| compound | symmetry | method | remark | result |
|---|---|---|---|---|
| trigonal BGa3P3Sb | P3m1, trigonal | PET-MAD-S 1.6 (machine-learned potential) | - | unit cell volume 158.5 Å³; number of formula units Z 1 |
| orthorhombic NiOBr | Pmmn, orthorhombic | r²SCAN+rVV10 | - | conventional cell volume (Z = 2) 95.76 Å³ |
| monoclinic Rb2SnCl4 | C2/m, monoclinic | DFT-HSE06 | doubtful: it relaxed to a cell whose proportions differ from the given one's by over 8% | cell volume (Z = 2) 469.9 Å³ |
| cubic lead(II) chloride (PbCl2) | Fm-3m, cubic | r²SCAN+rVV10 | - | volume of the unit cell (Z = 4) 337.2 Å³ |
| In3AlS6 | Cm | DFT (LDA) | - | volume of the unit cell 428.5 Å³; number of formula units Z 2 |
| monoclinic MoVTe4 | Cm, monoclinic | r²SCAN+D3(BJ) | - | volume of the conventional unit cell 295.0 Å³; number of formula units Z 2 |
| orthorhombic YbThIr | Cmcm, orthorhombic | r²SCAN+rVV10 | - | unit cell volume (36 atoms) 962.6 Å³ |
| monoclinic K8Ni2Mo3O16 | C2, monoclinic | r²SCAN+U | - | cell volume V (Z = 2) 1122 Å³ |
| tetragonal Lu2RhAu3In2 | P-4m2, tetragonal | DFT-r2SCAN | - | volume of the conventional unit cell 156.1 Å³; number of formula units Z 1 |
| hexagonal ScNbNi4Al2 | P-6m2, hexagonal | TM | - | unit cell volume 110.0 Å³; number of formula units Z 1 |
| W2MoSe4Te2 | P3m1 | DFT (LDA) | - | volume of the unit cell 195.1 Å³; number of atoms in the cell 9 |
| tetragonal RhAg2Ga | P4/mmm, tetragonal | PET-MAD-S 1.6 (machine-learned potential) | - | conventional cell volume (4 atoms) 62.18 Å³ |
| orthorhombic (NO2)TaF6 | Cmmm, orthorhombic | r²SCAN+rVV10 | - | unit cell volume (20 atoms) 260.4 Å³ |
| monoclinic tungsten oxytribromide (WOBr3) | C2/m, monoclinic | vdW-DF-cx | - | unit-cell volume 490.1 Å³; number of atoms in the cell 20 |
| hexagonal graphite (carbon) | - | rVV10 | - | volume of the conventional unit cell 35.45 Å³; number of atoms in the cell 4 |
| rhombohedral Mg2CdZnS4 | R3m, rhombohedral | DFT (LDA) | - | unit-cell volume (hexagonal axes) 410.7 Å³; number of atoms in the cell 24 |
| rhombohedral MgPbSe2 | R3m, rhombohedral | RPBE+U | - | volume of the conventional unit cell (hexagonal axes, 12 atoms) 411.0 Å³ |
| NaGeP | P63mc | r²SCAN+rVV10 | - | unit cell volume (Z = 2) 127.8 Å³; volume per atom 21.30 Å³ |
| Mg4Zn3CdTe8 | R3m | PET-OMat-S (machine-learned potential) | - | volume of the unit cell (hexagonal axes) 1578 Å³; number of formula units Z 3 |
| MoCrAs2P2 | Cm | DFT-PBEsol | - | volume of the unit cell (Z = 2) 173.7 Å³ |
| monoclinic GeZrO4 | P21/c, monoclinic | DFT-PBEsol | - | unit cell volume 134.1 Å³; number of atoms in the cell 12 |
| rhombohedral Ba2Ni3Si3P6 | R32, rhombohedral | DFT-r2SCAN | - | volume of the conventional unit cell (hexagonal axes, 42 atoms) 784.1 Å³; volume per atom 18.67 Å³ |
| RbAlMo2O8 | P-3m1 | SevenNet-l3i5 (machine-learned potential) | - | volume of the unit cell 215.5 Å³; number of atoms in the cell 12 |
| tetragonal SrCaSO | I41md, tetragonal | MACE-MPA-0 (machine-learned potential) | - | cell volume (Z = 4) 332.4 Å³; volume per atom 20.78 Å³ |